Computed values

When Sr6MgZn2 in Immm is calculated with r²SCAN, the net magnetization is 0.03 μB per atom.
We ran PBE0 on Ba2CrSbO6 in Fm-3m (+1.5% biaxial strain in the (111) plane) and found that its net magnetization is 0.30 μB per atom.